## Cd2 Ge1 P4 Pb1 [I-4, no. 82]
LDA results
unit cell volume (Z = 2): 379.4 Å³

## Al1 Ga1 In1 O6 Sc1 [Cm, no. 8]
PBEsol results
unit cell volume: 236.2 Å³
number of formula units Z: 2

## KTl3Th2Te6 [C2/m]
r2SCAN+rVV10 results
unit cell volume (Z = 2): 898.6 Å³

## Cr3Si-type Mo3Sn
N12 results
unit cell volume (Z = 2): 130.6 Å³

## titanium palladium gallium antimonide (Ti2Pd2GaSb) [Pmm2, no. 25]
PET-OMat-S (machine-learned potential) results
unit cell volume (Z = 1): 113.1 Å³

## TeSeO4 [P42/n]
r2SCAN+D4 results
unit cell volume (Z = 8): 733.9 Å³
volume per atom: 15.29 Å³

## Al3 As1 Ga1 P3 [R3m, no. 160]
MACE-MPA-0+D3(BJ) (machine-learned potential) results
unit cell volume (hexagonal axes): 499.0 Å³
number of atoms in the cell: 24

## hafnium molybdenum carbide (Hf2MoC3) [P-3m1, no. 164]
LDA results
unit cell volume: 67.26 Å³
number of atoms in the cell: 6